Simulation summary

r2SCAN run on FePd6Au (P4/mmm) finished: bulk modulus = 180 GPa
r2SCAN run on Cu2Ga2Se3S (C2) finished: bulk modulus = 73 GPa
r2SCAN run on CaPO3 (P21/c) finished: bulk modulus = 34 GPa
PET-OMat-S (machine-learned potential) run on AgCuAl (Cc) finished: bulk modulus = 110 GPa
r2SCAN run on Ca2Co14B (P42/mnm) finished: bulk modulus = 142 GPa
r2SCAN run on LaYCo2Ge4 (Amm2) finished: bulk modulus = 103 GPa
r2SCAN run on Hf2TaGa2 (P4/mbm) finished: bulk modulus = 147 GPa
r2SCAN run on BaTa4O11 (R32) finished: bulk modulus = 189 GPa